First-principles data

Calculations on Cs2PoI6 [Fm-3m, cubic] with r²SCAN+rVV10 yield a volume of the unit cell of 1637 Å³ and a number of formula units Z of 4. With r²SCAN+D3(BJ), we obtain for ZrPt2Se6 [P-3m1, trigonal] a volume of the unit cell (9 atoms) of 202.5 Å³. Calculations on HfZr2Bi3 [Cmcm] with r²SCAN+rVV10 yield a volume of the unit cell (24 atoms) of 594.0 Å³. Calculations on Ca2Pd3Cu [R-3m, rhombohedral] with PBEsol yield a volume of the unit cell (hexagonal axes) of 319.9 Å³ and a number of formula units Z of 3. With GFN1-xTB (tight binding), we obtain for AlB6N6P [Fmm2, orthorhombic] a volume of the unit cell of 646.1 Å³ and a number of formula units Z of 4. With r²SCAN, we obtain for Nb3W2Mo4 [P-3m1, trigonal] a volume of the unit cell (9 atoms) of 147.2 Å³. With r²SCAN, we obtain for U2Pt2In [P4/mbm] a volume of the unit cell (10 atoms) of 226.1 Å³ and a volume per atom of 22.61 Å³. With PET-OMat-S (machine-learned potential), we obtain for BaTeF6 [Fdd2, orthorhombic] a volume of the unit cell of 2212 Å³, a number of formula units Z of 16 and a volume per atom of 17.28 Å³. With PBEsol, we obtain for LiInSe2 [R-3m, rhombohedral] a volume of the unit cell (hexagonal axes) of 253.3 Å³, a number of formula units Z of 3 and a volume per atom of 21.10 Å³. With PET-OMat-S (machine-learned potential), we obtain for Mn3Fe6Ni4Pd2 [P-1, triclinic] a volume of the unit cell (Z = 1) of 174.5 Å³. With r²SCAN, we obtain for Lu5Si3 [P63/mcm, hexagonal] a volume of the unit cell (Z = 2) of 355.8 Å³. With r²SCAN, we obtain for SrTi3Sb4 [Fmmm] a volume of the unit cell of 1518 Å³ and a number of formula units Z of 8. With r²SCAN, we obtain for Ti3Ga2Al [Cmmm, orthorhombic] a volume of the unit cell (Z = 2) of 187.4 Å³. Calculations on cubic Ag2O [Pn-3m, cubic] with r²SCAN+rVV10 yield a volume of the unit cell of 105.7 Å³ and a number of atoms in the cell of 6. With SevenNet-0 (machine-learned potential), we obtain for TlRuCrO6 [P-31m, trigonal] a volume of the unit cell (Z = 2) of 222.1 Å³. Calculations on HfTiMoPt [P4mm] with LDA yield a volume of the unit cell of 64.31 Å³ and a number of atoms in the cell of 4.